Simulation summary

Compound & Symmetry & System & Functional & Result \\
\hline
V$_3$Cr$_3$Ge$_2$ & R32 & - & r2SCAN & saturation magnetization 0.074 T; Fermi-level spin polarization 31 % \\
beta-NaGaO$_2$ & - & - & r2SCAN & elastic constant C$_{44}$ 49.8 GPa; elastic constant C$_{55}$ 26.3 GPa; elastic constant C$_{66}$ 50.5 GPa \\
Ti$_2$Si$_5$C$_7$ & R3m & -0.75% biaxial strain in the (0001) plane & PBEsol & cell volume per atom 10.9 A^3/atom \\
YLuTaAsO$_8$ & I$\bar{4}$m2 & - & r2SCAN & electron effective mass 0.55 m₀ \\